δ-TiN | r²SCAN | vibrational contribution to the free energy at 50 K 73 meV/atom | vibrational contribution to the free energy at 100 K 73 meV/atom | vibrational contribution to the free energy at 200 K 67 meV/atom | vibrational contribution to the free energy at 298 K 55 meV/atom | vibrational contribution to the free energy at 600 K -17 meV/atom | vibrational contribution to the free energy at 1000 K -168 meV/atom
Ba2IrNbO6 in Fm-3m | r²SCAN | vibrational contribution to the free energy at 50 K 59 meV/atom | vibrational contribution to the free energy at 100 K 57 meV/atom | vibrational contribution to the free energy at 200 K 47 meV/atom | vibrational contribution to the free energy at 298 K 28 meV/atom | vibrational contribution to the free energy at 600 K -68 meV/atom | vibrational contribution to the free energy at 1000 K -251 meV/atom
O4 Ti1 V2 in Fd-3m, cubic | r2SCAN+U | vibrational contribution to the free energy at 50 K 69 meV/atom | vibrational contribution to the free energy at 100 K 68 meV/atom | vibrational contribution to the free energy at 200 K 61 meV/atom | vibrational contribution to the free energy at 298 K 47 meV/atom | vibrational contribution to the free energy at 600 K -31 meV/atom | vibrational contribution to the free energy at 1000 K -190 meV/atom
vysotskite (PdS) in P42/m, tetragonal | r²SCAN | vibrational contribution to the free energy at 50 K 43 meV/atom | vibrational contribution to the free energy at 100 K 41 meV/atom | vibrational contribution to the free energy at 200 K 26 meV/atom | vibrational contribution to the free energy at 298 K 3 meV/atom | vibrational contribution to the free energy at 600 K -110 meV/atom | vibrational contribution to the free energy at 1000 K -318 meV/atom
Cu2 Fe1 In1 Se4 in I-42m, tetragonal | r²SCAN | vibrational contribution to the free energy at 50 K 26 meV/atom | vibrational contribution to the free energy at 100 K 21 meV/atom | vibrational contribution to the free energy at 200 K -2 meV/atom | vibrational contribution to the free energy at 298 K -37 meV/atom | vibrational contribution to the free energy at 600 K -185 meV/atom | vibrational contribution to the free energy at 1000 K -441 meV/atom
Sc4C3 in I-43d | r²SCAN | vibrational contribution to the free energy at 50 K 64 meV/atom | vibrational contribution to the free energy at 100 K 63 meV/atom | vibrational contribution to the free energy at 200 K 55 meV/atom | vibrational contribution to the free energy at 298 K 40 meV/atom | vibrational contribution to the free energy at 600 K -44 meV/atom | vibrational contribution to the free energy at 1000 K -211 meV/atom
As7 Ga8 N1 in F-43m, cubic | r²SCAN | vibrational contribution to the free energy at 50 K 36 meV/atom | vibrational contribution to the free energy at 100 K 33 meV/atom | vibrational contribution to the free energy at 200 K 15 meV/atom | vibrational contribution to the free energy at 298 K -12 meV/atom | vibrational contribution to the free energy at 600 K -138 meV/atom | vibrational contribution to the free energy at 1000 K -364 meV/atom
B1 K1 Li2 O3 in Pnma, orthorhombic | r²SCAN | vibrational contribution to the free energy at 50 K 87 meV/atom | vibrational contribution to the free energy at 100 K 85 meV/atom | vibrational contribution to the free energy at 200 K 75 meV/atom | vibrational contribution to the free energy at 298 K 60 meV/atom | vibrational contribution to the free energy at 600 K -21 meV/atom | vibrational contribution to the free energy at 1000 K -180 meV/atom